Simulation summary

At the RPA on RPBE's orbitals, for r2SCAN's lowest face level, antifluorite potassium monoxide [Fm-3m, cubic] shows a surface energy by the RPA of 0.25 J/m².
According to hybrid DFT (HSE06), Ti3NbCN3 [P4/mmm] has a lowest optical phonon at the zone centre (negative if imaginary) of 229.5 cm⁻¹.
According to DFT (r2SCAN), Ga3BN2P2 [P3m1] (on the lattice of Al3BN2P2) has a density of states within about 0.2 eV of the Fermi level of 0.045 states/eV per atom.
According to r2SCAN+rVV10, RbLi2TlBr6 [R3] has an energy above hull of 54 meV/atom, a cohesive energy of 2.82 eV/atom, a density of 4.48 g/cm³ and a formation energy with spin-orbit coupling of -1.281 eV/atom.
At the DFT (r2SCAN) level, LiZnAs [P4/nmm] shows a shear modulus of 18 GPa and a Young's modulus of 49 GPa.
According to r2SCAN+rVV10, Y3CuTe2 [C2/m] has an absorption of a small sphere in water (400 to 700 nm) of 16 μm²/μm³ and an absorption of a small sphere in water (700 to 1350 nm) of 14 μm²/μm³.
At the r2SCAN with HSE06 band edges level, Li vacancy in Li4Ta3NbO12 [R3] (site 3a at 0 0 0.5, in the growth that favours it most) shows a formation energy with Fermi level at valence band top (charge 0) of 2.20 eV and a formation energy with Fermi level at valence band top (charge -1) of 3.15 eV.
According to DFT (r2SCAN), ScB2 on ZnO(10-10) has an interface energy of -3.31 J/m².
According to DFT (r2SCAN), gamma-titanium aluminide [P4/mmm, tetragonal] (-3% uniaxial strain parallel to [001]) has a lattice constant a of 2.844 Å, a lattice constant c of 3.932 Å, a density of 3.909 g/cm³, a mean distance to the nearest neighbour of 2.812 Å, a shortest distance from Al to its first shell of neighbours of 2.812 Å and a longest distance from Al to its first shell of neighbours of 2.844 Å. Experimentally, TiAl (tetragonal P4/mmm) has a = 2.831, c = 4.067 Å (phase in multiphase Ta-doped Ti-Al alloy, XRD Rietveld refinement). Experimentally, unstrained TiAl (γ, tetragonal, P4/mmm) has a density of 3.84 g/cm³.
At the r2SCAN+U level, Ba2MgMo4(P2O7)4 [P1, triclinic] shows an electron mass (at 11° from b) of 14 m_e, an electron mass (at 20° from [10−1]) of 18 m_e and an electron mass (at 15° from [1−11]) of 23 m_e.
At the r2SCAN+U and HSE06 level, MnTaMoO6 [P42nm, tetragonal] (remark: signs depend on the cell's orientation) shows a piezoelectric strain coefficient (d15) of 11.0 pC/N, a piezoelectric strain coefficient (d31) of -2.5 pC/N and a piezoelectric strain coefficient (d33) of 3.4 pC/N.
According to HISS+SOC, Ra2SrHf2O7 [I4/mmm, tetragonal] has a mean electron effective mass of 0.76 electron masses.
At the EAM (force field) level, Pt10FeNi [P2/m, monoclinic] (remark: not the ground state) shows a lowest optical phonon at the zone centre (negative if imaginary) of -47.63 cm⁻¹.
At the r2SCAN+rVV10 level, Si0.72Zr0.23P0.05O2.02 glass (remark: a learned potential made the glass) shows an electronic dielectric constant of 2.55 and a static dielectric constant of 6.09.
At the DFT (r2SCAN) level, SrY2S4 [Pnma, orthorhombic] shows a net magnetic moment of 0.0 μB per atom.
According to DFT-PBEsol, AlBN2 [Pmc21] (-2.4% biaxial strain in the (100) plane) has a volume of 8 Å³ per atom.